Computed values

We ran r2SCAN+U on LiNiAsO4 [Imma] and found that its Λ50 (r2SCAN+U phonon BTE, 300 K) is 36.5 nm and its four-phonon contribution to the total scattering rate of heat-carrying phonons at 300 K (BTE, r2SCAN+U) is 4.5 %.
When LiFePO4 [Pnma] is calculated with r2SCAN+U, the Λ50 (r2SCAN+U phonon BTE, 300 K) is 11.9 nm and the four-phonon contribution to the total scattering rate of heat-carrying phonons at 300 K (BTE, r2SCAN+U) is 11.2 %.
We ran r2SCAN+U on NiTi2O5 [C2/c] and found that its Λ50 (r2SCAN+U phonon BTE, 300 K) is 39.2 nm and its four-phonon contribution to the total scattering rate of heat-carrying phonons at 300 K (BTE, r2SCAN+U) is 5.1 %.